## hexagonal Pb$_{3}$Lu$_{3}$La$_{2}$ (P6$_{3}$/mcm, No. 193)
r2SCAN results
net moment per formula unit: 0.00 μB

## MnFePtAl3 (I4/mmm)
PBEsol results
remark: another spin order may be lower
net moment per formula unit: 1.82 μB

## tetragonal La$_{2}$SmO$_{4}$Br (P4/mmm, No. 123)
HSE06 results
remark: another spin order may be lower
net moment per formula unit: 5.00 μB

## rock-salt manganese(II) oxide (Fm-3m, No. 225)
r2SCAN+U results
net moment per formula unit: 0.00 μB

## rhombohedral RuCo (R-3m, No. 166)
SCAN results
remark: not the ground state; doubtful
net moment per formula unit: 2.10 μB

## tetragonal Al$_{5}$Rh$_{3}$Li$_{2}$ (I4/m, No. 87)
PBEsol results
net moment per formula unit: 0.00 μB

## inverse Heusler Fe2CoSi (F-43m)
r2SCAN results
net moment per formula unit: 5.23 μB

## orthorhombic HgCaLi (Pnma, No. 62)
r2SCAN results
net moment per formula unit: 0.00 μB

## La2AsCl2 (R-3m)
LDA results
net moment per formula unit: 0.00 μB

## Ca2RuO4 (Pbca)
HSE06 results
net moment per formula unit: 0.00 μB

## orthorhombic Al$_{3}$B$_{4}$ (Immm, No. 71)
r2SCAN results
net moment per formula unit: 0.00 μB

## Rh3Co4Ag (Cm)
r2SCAN results
remark: another spin order may be lower
net moment per formula unit: 9.91 μB